Calculated properties

* P4/nmm Bi2OS2(001) on Fm-3m SrF2(110): r²SCAN+rVV10 separation work 0.54 J/m^2, d<sub>min</sub> (film–substrate) 2.90 Å, dipole-induced potential shift at the interface 1.04 eV
* C<sub>13</sub>H<sub>22</sub>N<sub>2</sub>O<sub>2</sub> (P-1, no. 2): DFT-HSE06 computed minimum direct band gap 6.13 eV, computed E<sub>g</sub>^SOC 6.07 eV